Simulation summary

- PbMnF6 (#2), on the lattice of MnSnF6: HISS maximum spin magnetic moment on a single atom 2.671 μ_B